| Compound | Method | Result |
|---|---|---|
| TiAl3(112)/LiTaO3(11-20) junction | r2SCAN+rVV10 | shortest distance across 1.81 Å; interface dipole 0.33 eV |
| Fm-3m Al(111) on P-3m1 Ag2BaS2(0001) | r2SCAN+rVV10 | shortest distance across 2.34 Å; interface dipole 0.155 eV |
| trigonal SiO2(10-10)/Mg2PN3(100) junction | r2SCAN+rVV10 | shortest distance across 1.73 Å |
| V3B4(001)/AlGaN2(010) [wurtzite (10-10)] junction | r2SCAN+rVV10 | shortest distance across 1.99 Å; interface dipole -0.64 eV |